With HSE06 + SOC, we obtain for hole transport in BiLa3O7 in #63 a maximum PF/τ at 300 K of 8.4 ×10¹⁰ W/(m K² s), a maximum PF/τ at 600 K of 16 ×10¹⁰ W/(m K² s) and a maximum PF/τ at 900 K of 19 ×10¹⁰ W/(m K² s).
With r²SCAN + SOC, we obtain for electrons in the conduction band of Al2Sn2Sr3 in #71 (remark: The undoped crystal's own electrons and holes change the coefficient by 10 μV/K or more up to 10²¹ per cm³ at 300 K, up to 10²¹ at 600 K and up to 10²¹ at 900 K, and the second set's often at heavier doping and lower temperature too. Those values hang on the overlap, and on giving electrons and holes the same relaxation time. r2SCAN can close a real gap. HSE06 gives these bands no gap) a maximum PF/τ at 600 K of 0.33 ×10¹⁰ W/(m K² s) and a maximum PF/τ at 900 K of 1.0 ×10¹⁰ W/(m K² s).